HSE06 predicts that Ba2PN3 [Cmcm] has a theoretical Eg^dir of 2.68 eV and a theoretical Eg^SOC of 2.61 eV.

r2SCAN with HSE06 band edges gives O on the S site in 4H-zinc sulfide (2b site at fractional coordinates 1/3, 2/3, 0.44, optimal growth conditions for forming this defect) a formation energy (charge 0, Fermi level at VBM) of 0.61 eV, a formation energy (charge -1, Fermi level at VBM) of 4.14 eV and a formation energy (charge -2, Fermi level at VBM) of 7.86 eV.

PBEsol+DMFT at 600 K with a fixed double counting, paramagnetic predicts that ScMn6GaGe5 [#187] has an Eg (DMFT, paramagnetic) of 0.0 eV, a maximum instantaneous local moment along a single axis (DMFT) of 2.65 Bohr magnetons and a largest long-lived local moment along one axis in paramagnetic DMFT of 1.95 Bohr magnetons.

r²SCAN predicts that mitrofanovite Pt3Te4 has a Drude plasma frequency in the a direction of 4.7 eV and a plasma energy along the c axis of 2.7 eV.